Simulation summary

| crystal | space group | method | result |
|---|---|---|---|
| FePd4Cu5 | P4/mmm | DFT (r2SCAN) | Js 0.31 T; DOS spin polarization at EF -33 % |
| LuScCu2Si2 | P-6m2 | DFT-PBEsol | average DOS within approximately ±0.4 eV of the Fermi level 0.418 states/eV per atom |